Simulation summary

tetragonal Nb₅Ni₃ (space group #123); PBEsol; cell volume 117.7 Å³; number of formula units Z 1
monoclinic Si₂GeSn (space group #8); LDA; cell volume (16 atoms) 383.7 Å³